PdCo8 (space group I4/mmm), +2% biaxial strain in the (001) plane / r²SCAN+rVV10 / magnetic moment per atom: 1.70 Bohr magnetons per atom
CuS2O7 (space group #2), under an applied pressure of 9 GPa / GAM / magnetic moment per atom: 0.10 Bohr magnetons per atom
Na2InNiF8 (space group P2/m) / MS1 / magnetic moment per atom: 0.08 Bohr magnetons per atom
Sc4AgAl3 (space group Pmmm) / r2SCAN meta-GGA / magnetic moment per atom: 0.00 Bohr magnetons per atom
CrSnO2 (space group #194) / LDA+SOC / magnetic moment per atom: 0.73 Bohr magnetons per atom
Zr2FeRh (space group #65) / mBEEF / magnetic moment per atom: 0.22 Bohr magnetons per atom
Mn2Ru (space group #63) / r2SCAN meta-GGA / magnetic moment per atom: 0.03 Bohr magnetons per atom
Ta2W2Co (space group #139) / HSE06 hybrid DFT (remark: not the ground state) / magnetic moment per atom: 0.36 Bohr magnetons per atom
LaNbGe (space group I4/mmm) / r2SCAN meta-GGA / magnetic moment per atom: 0.00 Bohr magnetons per atom
Li3SbSe3 (space group #33) / r²SCAN+rVV10 / magnetic moment per atom: 0.00 Bohr magnetons per atom
BaSm2O3 (space group #164) / r2SCAN meta-GGA / magnetic moment per atom: 1.91 Bohr magnetons per atom
Na2Mn(PO4)F (space group #14) / r²SCAN+U / magnetic moment per atom: 0.00 Bohr magnetons per atom